ScAlN$_{2}$ in Pmc2$_{1}$, No. 26 was studied in HSE06, where its computed E$_{gap}$ equals 4.24 eV.
A 2D form of CdCl$_{2}$ in R$\bar{3}$m, No. 166 (thickness of 2 layers) was studied in PBE+D3(BJ), where its cleavage energy equals 0.20 J/m².
Al$_{2}$GaNAs$_{2}$ in Immm, No. 71 (under 2 GPa) was studied in PBE, where its computed E$_{gap}$ equals 0.00 eV.
Within r2SCAN+U+rVV10, FeO(OH)·H$_{2}$O in Cm, No. 8 is found to have a computed E$_{gap}$ of 2.67 eV.